Calculated properties

Cu6Ag [Immm], (001) surface / r²SCAN / work function 4.20 eV
Sc5Ag4Al [P4/mmm], (1 1 0) surface plane, thickness t = 4.8 Å / HSE12 / work function 3.75 eV
uranium disilicide [I41/amd], (1 0 0) surface plane, thickness t = 7.7 Å / r2SCAN+SOC / work function 3.83 eV [experiment: USi2 (phase not stated): work function = 3 eV (thermionic emission)]
Pd4Cu5Sb [P-1], (0 2 -1) surface plane / r²SCAN / work function 4.77 eV
SrPdCuAl [R3m], (10-14) surface plane, top layer half a layer of Cu, then SrAl / r²SCAN / work function 3.16 eV
LaIr2Si [Cmcm], (0 1 0) surface plane, top layer Ir, then La / r²SCAN / work function 3.75 eV
ScRuIn, (10-10) film, ~11 Å thick, indexed on the ordered crystal's axes, outermost In replaced by Ge / GGA-PBEsol / work function 4.27 eV
Ca5Al2Bi6 [Pbam], (1 3 0) surface plane / r²SCAN / work function 4.11 eV
MgSi10C10 [R3m], (11-20) surface / GGA-PBEsol / work function 5.12 eV
TaW7 [P4/mmm], (1 0 1) surface plane, top layer half a layer of W, then TaW / r²SCAN / work function 3.96 eV
RbPb2Sn2 [I4/mmm], (114) surface / r2SCAN+rVV10 / work function 3.51 eV
ZrFe6P4 [P-6m2], (10-10) surface plane, top layer half a layer of Fe, then 2 Fe / r²SCAN / work function 3.96 eV
LaMgCu2 [P63/mmc], (10-10) surface plane / r²SCAN / work function 3.26 eV
CaVO3 [C2/m], (1 1 0) surface plane, top layer O, then V / r²SCAN / work function 5.97 eV
C49 zirconium disilicide, (1 3 1) surface plane / r²SCAN / work function 4.26 eV [experiment: ZrSi2 (Cmcm): work function = 3.9 eV]
Sr5Ag2Zn [I4/mcm], (1 1 0) surface plane, top layer Ag, then Sr4Ag2 / r²SCAN / work function 3.03 eV
Ti6ON5 [C2/m], (1 0 -1) surface plane / r²SCAN / work function 2.58 eV
Ti2Nb3Mo4 [P-3m1], (11-21) surface plane / r2SCAN+rVV10 / work function 4.15 eV
Zr6FeTe2 [P-62m], (11-20) surface, ending in Zr over 2 Zr / r²SCAN / work function 3.21 eV
ZrBi [P4/nmm], (0 0 1) surface plane, thickness t = 18.8 Å / SG4 / work function 4.35 eV
Fe6Ga2Al [P-3m1], (0001) surface plane / r²SCAN / work function 4.34 eV
Ta3C2S2 [R-3m], (0001) surface plane / r2SCAN+rVV10 / work function 6.00 eV
BaRuRhGe2 [I-4m2], (001) surface, ending in half a plane of Ba over Ge / r²SCAN / work function 1.36 eV
TaWO4 [Pmn21], (1 0 0) surface plane, thickness t = 6.9 Å / HSE / work function 3.34 eV